DFT results

| Formula | Symmetry | Case | Functional | DOS near E_F (about ±0.4 eV) [states/eV per atom] |
|---|---|---|---|---|
| In3NAsSb | #44 | Cd atom occupying an In lattice site (site 1 of 3), 1 in 15 | HSE06 | 0.108 |